Calculated properties

With DFT-r2SCAN, we obtain for monoclinic Sc2Mn2Sn2C [C2/m] a closest Mn–C contact distance of 1.94 Å, a closest Sc–C contact distance of 2.30 Å and a closest Mn–Sn contact distance of 2.74 Å.

Calculations on orthorhombic Sc3Ni4Ge4 [Immm] with DFT-r2SCAN yield a closest Ni–Ge contact distance of 2.39 Å and a closest Sc–Ge contact distance of 2.78 Å.

Calculations on monoclinic Rb3UNp2S6 [C2/m] with r2SCAN+rVV10 yield a closest U–S contact distance of 2.83 Å, a closest Np–S contact distance of 2.84 Å and a closest Rb–S contact distance of 3.32 Å.

Calculations on triclinic Er2MnC4 [P-1] with DFT-r2SCAN yield a minimum C–C interatomic distance of 1.36 Å, a closest Mn–C contact distance of 1.91 Å and a closest Er–C contact distance of 2.33 Å.

Calculations on orthorhombic Fe5Ga3Sn2 [Cmcm] with DFT-r2SCAN yield a closest Fe–Ga contact distance of 2.42 Å, a minimum Fe–Fe interatomic distance of 2.63 Å and a closest Fe–Sn contact distance of 2.63 Å.

With DFT-r2SCAN, we obtain for monoclinic Sr3PtGe3 [C2/m] a closest Pt–Ge contact distance of 2.56 Å, a minimum Ge–Ge interatomic distance of 2.62 Å and a closest Sr–Ge contact distance of 3.17 Å.

Calculations on tetragonal Mg2Pd9Sn [I4mm] with DFT-r2SCAN yield a closest Mg–Pd contact distance of 2.75 Å, a minimum Pd–Pd interatomic distance of 2.76 Å and a closest Pd–Sn contact distance of 2.78 Å.

Calculations on monoclinic CaCrF5 [C2/c] with r2SCAN+U yield a closest Cr–F contact distance of 1.88 Å and a closest Ca–F contact distance of 2.20 Å.